Simulation summary

When U4Zn7Ge6 (Im-3m, #229) is calculated with PBE, the net moment is 0.00 μB per formula unit.
When BaCaV2O6 (P-6m2, #187) is calculated with PBEsol (remark: another spin order may be lower), the magnetic moment per formula unit is 0.50 μB.
When NaLiSn2N2 (Cm, #8) is calculated with r²SCAN+rVV10, the magnetic moment is 0.00 μB per formula unit.
We ran r²SCAN on Rb6B16N16Te3 (P312) and found that its magnetic moment is 0.00 μB per formula unit.